CdHgS2 [R3m] by GGA-PBEsol -> bulk modulus 61 GPa
MoS2Te2W [Cm] by r2SCAN+D3(BJ) -> hole mass (harmonic mean over directions) 0.888 m_e